compound & space group & theory & result \\
\hline
Be$_2$Cd$_3$S$_4$Te & R3m, No. 160 & DFT (r2SCAN) & volume of the unit cell (hexagonal axes) 679.8 Å³; number of atoms in the cell 30 \\
intermetallic PdSn$_2$ & Fm$\bar{3}$m, No. 225 & hybrid DFT (HSE06) & unit cell volume (12 atoms) 270.1 Å³ \\
MgVP$_2$ (magnesium vanadium phosphide) & P6$_3$/mmc, No. 194 & PET-OMat-S (machine-learned potential) & volume of the unit cell (8 atoms) 128.9 Å³ \\
Fe2PtPd & Pmmm & EAM (force field) & cell volume V (Z = 1) 52.02 Å³ \\
HfSnSSe$_3$ & P3m1, No. 156 & r2SCAN+rVV10 & unit-cell volume (Z = 1) 149.4 Å³ \\
gold & Fm$\bar{3}$m, No. 225 & CHGNet 0.3.0 (machine-learned potential) & conventional cell volume (4 atoms) 72.60 Å³ \\
D022 niobium trialuminide & - & SevenNet-0 (machine-learned potential) & unit cell volume 128.5 Å³; number of atoms in the cell 8; volume per atom 16.06 Å³ \\
CaAgSb (calcium silver antimonide) & Pnma, No. 62 & PET-OMAD-S (machine-learned potential) & volume of the conventional unit cell 287.6 Å³; number of formula units Z 4 \\
RbLiCl$_2$ (rubidium lithium chloride) & P4/nmm, No. 129 & DFT (PBEsol) & cell volume V 202.5 Å³; number of formula units Z 2 \\
MgIn$_2$SnP$_4$ (magnesium indium tin phosphide) & I$\bar{4}$, No. 82 & r2SCAN+rVV10 & unit cell volume (Z = 2) 401.6 Å³; volume per atom 25.10 Å³ \\
Li2BaSiS4 & I-42m & r2SCAN+rVV10 & unit cell volume 346.9 Å³; number of formula units Z 2 \\
Ca2Os3B5 & C2 & DFT (r2SCAN) & cell volume V (Z = 2) 279.4 Å³ \\
Rh3Te8 & R-3 & DFT (PBE) & volume of the conventional unit cell (hexagonal axes) 830.3 Å³; number of formula units Z 3 \\
Sc$_2$SnSb (scandium tin antimonide) & Cmcm, No. 63 & r2SCAN+SOC & volume of the conventional unit cell 394.4 Å³; number of formula units Z 4 \\
TiO2 & P3221 & DFT (r2SCAN) & conventional cell volume (Z = 3) 177.1 Å³; volume per atom 19.68 Å³ \\
intermetallic Ir$_2$Rh$_4$Al$_3$Ga$_3$ & Pmmm, No. 47 & CHGNet 0.3.0 (machine-learned potential) & unit-cell volume 166.9 Å³; number of atoms in the cell 12 \\